DFT results

[DFT (PBE)] pyrochlore TlTaO3: calculated band gap = 0.44 eV
[LDA (VWN)] C2 Ge1 Si1 (P-6m2): calculated band gap = 1.30 eV
[r²SCAN+rVV10] Ca1 Te4 Y2 (R-3m): density = 5.11 g/cm³, energy above competing phases = 53 meV/atom, cohesive energy = 4.69 eV/atom
[r²SCAN+rVV10] Bi1 I1 O2 Zn1 (P4mm): formation energy = -1.25 eV/atom